DFT results

ZnSb2O6 [C2/m]
functional: DFT (r2SCAN)
unit-cell volume (Z = 2): 219.1 Å³
volume per atom: 12.17 Å³

tetragonal copper nickel antimonide CuNiSb [P4/nmm, No. 129]
functional: PET-OMat-S (machine-learned potential)
unit-cell volume (6 atoms): 93.51 Å³

tetragonal scandium indium nitride Sc₄InN₅ [I4/m, No. 87]
functional: PET-OMat-S+D3(BJ) (machine-learned potential)
unit-cell volume: 230.4 Å³
number of formula units Z: 2
volume per atom: 11.52 Å³

trigonal tantalum aluminum silicide TaAlSi [P3₁12, No. 151]
functional: DFT-PBEsol
unit-cell volume (Z = 3): 137.4 Å³